Computed values

According to r2SCAN+rVV10, In8SbAs7 (F-43m) (at 600 K) has a frequency ω at which the normalized cumulative κL reaches 50% of 29 cm-1 and a frequency ω at which the normalized cumulative κL reaches 90% of 76 cm-1.

According to r²SCAN, CsPb (I41/acd, No. 142) (at 300 K) has a frequency ω at which the normalized cumulative κL reaches 50% of 12 cm-1 and a frequency ω at which the normalized cumulative κL reaches 90% of 26 cm-1.

At the r²SCAN level, MgGaCrS4 (Imma, No. 74) (at 300 K) shows a frequency ω at which the normalized cumulative κL reaches 50% of 48 cm-1 and a frequency ω at which the normalized cumulative κL reaches 90% of 154 cm-1.

At the r2SCAN+rVV10 level, BaYAgSe2S (Cmcm) (at 600 K) shows a frequency ω at which the normalized cumulative κL reaches 50% of 40 cm-1 and a frequency ω at which the normalized cumulative κL reaches 90% of 112 cm-1.

According to r2SCAN+rVV10, Ca5SnTe6 (C2/m, No. 12) (at 300 K) has a frequency ω at which the normalized cumulative κL reaches 50% of 39 cm-1 and a frequency ω at which the normalized cumulative κL reaches 90% of 73 cm-1.

At the r²SCAN level, MgWO4 (P2/c) (at 300 K) shows a frequency ω at which the normalized cumulative κL reaches 50% of 62 cm-1 and a frequency ω at which the normalized cumulative κL reaches 90% of 263 cm-1.

At the r2SCAN+rVV10 level, BaErAgSe3 (Cmcm, No. 63) (at 300 K) shows a frequency ω at which the normalized cumulative κL reaches 50% of 35 cm-1 and a frequency ω at which the normalized cumulative κL reaches 90% of 93 cm-1.

According to r²SCAN, Sr2TbCu2GaO7 (Ima2, No. 46) (at 600 K) has a frequency ω at which the normalized cumulative κL reaches 50% of 66 cm-1 and a frequency ω at which the normalized cumulative κL reaches 90% of 461 cm-1.

At the r²SCAN level, Sr3IrO6 (R-3, No. 148) (at 300 K) shows a frequency ω at which the normalized cumulative κL reaches 50% of 45 cm-1 and a frequency ω at which the normalized cumulative κL reaches 90% of 105 cm-1.

According to r2SCAN+U, InAlCrF6 (C2, No. 5) (at 300 K) has a frequency ω at which the normalized cumulative κL reaches 50% of 51 cm-1 and a frequency ω at which the normalized cumulative κL reaches 90% of 387 cm-1.

According to r2SCAN+rVV10, Sc3AsTe3 (P21/m) (at 300 K) has a frequency ω at which the normalized cumulative κL reaches 50% of 45 cm-1 and a frequency ω at which the normalized cumulative κL reaches 90% of 107 cm-1.

According to r2SCAN+rVV10, In2Se5 (I4/m, No. 87) (at 300 K) has a frequency ω at which the normalized cumulative κL reaches 50% of 33 cm-1 and a frequency ω at which the normalized cumulative κL reaches 90% of 80 cm-1.

At the r²SCAN level, K3Cu2O4 (Cmcm, No. 63) (at 300 K) shows a frequency ω at which the normalized cumulative κL reaches 50% of 60 cm-1 and a frequency ω at which the normalized cumulative κL reaches 90% of 287 cm-1.

According to r²SCAN, Ca3Si2As4 (C2/c, No. 15) (at 600 K) has a frequency ω at which the normalized cumulative κL reaches 50% of 53 cm-1 and a frequency ω at which the normalized cumulative κL reaches 90% of 121 cm-1.

According to r²SCAN, 2H delafossite copper(I) gallium oxide (at 600 K) has a frequency ω at which the normalized cumulative κL reaches 50% of 69 cm-1 and a frequency ω at which the normalized cumulative κL reaches 90% of 225 cm-1.

According to r2SCAN+rVV10, ScInS3 (Cmc21, No. 36) (at 300 K) has a frequency ω at which the normalized cumulative κL reaches 50% of 42 cm-1 and a frequency ω at which the normalized cumulative κL reaches 90% of 104 cm-1.